| Formula | Symmetry | Method | Remark | Result |
|---|---|---|---|---|
| Rh2GeS5 | No. 5 | r²SCAN+rVV10 | - | decomposition energy (negative if stable) 21 meV per atom; atomisation energy per atom 4.42 eV per atom |
| strontium scandium indium antimonide (Sr3ScInSb4) | No. 31 | r2SCAN | - | decomposition energy (negative if stable) 46 meV per atom |
| Pd2SbPo | No. 187 | r²SCAN+rVV10 | with spin-orbit coupling | decomposition energy (negative if stable) 52 meV per atom |
| V7Mg3Si5O20 | No. 12 | r²SCAN+U | - | decomposition energy (negative if stable) 18 meV per atom |
| calcium molybdenum telluride (CaMo6Te8) | No. 148 | r²SCAN+rVV10 | with spin-orbit coupling | decomposition energy (negative if stable) 33 meV per atom |